[DFT (r2SCAN)] terbium formate [R3m]: 1D u_rms(Tb) at 298 K = 0.072 Å, 1D u_rms(H) at 298 K = 0.197 Å, 1D u_rms(C) at 298 K = 0.101 Å, 1D u_rms(O) at 298 K = 0.107 Å
[DFT (r2SCAN)] Mg₃HgO₄ [Pmn2₁]: 1D u_rms(Mg) at 298 K = 0.083 Å, 1D u_rms(Hg) at 298 K = 0.105 Å, 1D u_rms(O) at 298 K = 0.087 Å
[DFT (r2SCAN)] Ba6Os2ON6 [R-3]: 1D u_rms(Ba) at 298 K = 0.107 Å, 1D u_rms(Os) at 298 K = 0.083 Å, 1D u_rms(O) at 298 K = 0.109 Å, 1D u_rms(N) at 298 K = 0.118 Å
[r2SCAN+U] CrHfTaO₆ [P4₂nm]: 1D u_rms(Cr) at 298 K = 0.055 Å, 1D u_rms(Hf) at 298 K = 0.062 Å, 1D u_rms(Ta) at 298 K = 0.057 Å, 1D u_rms(O) at 298 K = 0.071 Å
[DFT (r2SCAN)] Mn2TiS4 [Imma]: 1D u_rms(Mn) at 298 K = 0.108 Å, 1D u_rms(Ti) at 298 K = 0.112 Å, 1D u_rms(S) at 298 K = 0.098 Å
[DFT (r2SCAN)] chromium monoboride [Cmcm]: 1D u_rms(Cr) at 298 K = 0.048 Å, 1D u_rms(B) at 298 K = 0.059 Å
[r2SCAN+rVV10] Ag₂CdSiSe₃S [Cm]: 1D u_rms(Ag) at 298 K = 0.238 Å, 1D u_rms(Cd) at 298 K = 0.165 Å, 1D u_rms(Si) at 298 K = 0.114 Å, 1D u_rms(Se) at 298 K = 0.157 Å, 1D u_rms(S) at 298 K = 0.146 Å
[DFT (r2SCAN)] LaNiSn [Pnma]: 1D u_rms(La) at 298 K = 0.093 Å, 1D u_rms(Ni) at 298 K = 0.112 Å, 1D u_rms(Sn) at 298 K = 0.089 Å
[DFT (r2SCAN)] YTiSbO₆ [P3̄1c]: 1D u_rms(Y) at 298 K = 0.072 Å, 1D u_rms(Ti) at 298 K = 0.071 Å, 1D u_rms(Sb) at 298 K = 0.060 Å, 1D u_rms(O) at 298 K = 0.078 Å
[r2SCAN+rVV10] alpha-mercuric iodide [P4₂/nmc]: 1D u_rms(Hg) at 298 K = 0.213 Å, 1D u_rms(I) at 298 K = 0.203 Å
[DFT (r2SCAN)] BaRu4Sb12 [Im-3]: 1D u_rms(Ba) at 298 K = 0.097 Å, 1D u_rms(Ru) at 298 K = 0.066 Å, 1D u_rms(Sb) at 298 K = 0.076 Å
[r2SCAN+rVV10] TlGdTe₂ [R3̄m]: 1D u_rms(Tl) at 298 K = 0.155 Å, 1D u_rms(Gd) at 298 K = 0.104 Å, 1D u_rms(Te) at 298 K = 0.107 Å
[r2SCAN+rVV10] MgIn₄SnSe₈ [R3m]: 1D u_rms(Mg) at 298 K = 0.128 Å, 1D u_rms(In) at 298 K = 0.137 Å, 1D u_rms(Sn) at 298 K = 0.151 Å, 1D u_rms(Se) at 298 K = 0.128 Å
[r2SCAN+U] CaFe₄O₆ [Cmcm]: 1D u_rms(Ca) at 298 K = 0.080 Å, 1D u_rms(Fe) at 298 K = 0.071 Å, 1D u_rms(O) at 298 K = 0.077 Å
[r2SCAN+U] double perovskite Ba₂MnMoO₆: 1D u_rms(Ba) at 298 K = 0.082 Å, 1D u_rms(Mn) at 298 K = 0.074 Å, 1D u_rms(Mo) at 298 K = 0.058 Å, 1D u_rms(O) at 298 K = 0.095 Å
[DFT (r2SCAN)] calcium zirconate [R3̄]: 1D u_rms(Ca) at 298 K = 0.079 Å, 1D u_rms(Zr) at 298 K = 0.064 Å, 1D u_rms(O) at 298 K = 0.081 Å